Computed values

| Crystal | Space group | System | Theory | Result |
|---|---|---|---|---|
| ThFe2Al10 | Cmcm | - | r²SCAN | unsigned on-site spin magnetic moment (Fe, w/ SOC) 1.01 μB |
| FeGe2O4 | Imma | - | r²SCAN+U | pressure derivative of the band gap 0.1 meV/GPa; computed band-gap deformation potential dE_g/d ln V -0.02 eV; computed hydrostatic deformation potential of the lowest direct gap (dE/d ln V) 1.53 eV; d ln M/d ln V 0.03; bulk modulus −V(∂P/∂V) 133 GPa |
| HgAs2O6 | P-31m | at 300 K | r²SCAN | 50% quantile of the κL-weighted phonon frequency distribution for a 100 nm grain size 147 cm^-1; 90% quantile of the κL-weighted phonon frequency distribution for a 100 nm grain size 398 cm^-1 |
| V2S3 | P2_1/c | - | r²SCAN | single-crystal elastic constant C44 50.3 GPa; single-crystal elastic constant C55 53.6 GPa; single-crystal elastic constant C66 50.0 GPa; single-crystal elastic constant C15 -1.7 GPa; single-crystal elastic constant C25 -2.0 GPa; single-crystal elastic constant C35 1.0 GPa |